[r2SCAN] AgSc(SeO4)2 in C2/m: specific heat cv at 298 K = 0.507 kJ/(kg K)
[r2SCAN] ZnCd2MgO4 in Imma: specific heat cv at 298 K = 0.449 kJ/(kg K)
[r2SCAN+rVV10] chalcopyrite In0.5Al0.5As: specific heat cv at 298 K = 0.313 kJ/(kg K)
[r2SCAN] Mg2C3 in Pnnm: specific heat cv at 298 K = 0.981 kJ/(kg K)
[r2SCAN] Er2O2S in P-3m1: specific heat cv at 298 K = 0.263 kJ/(kg K)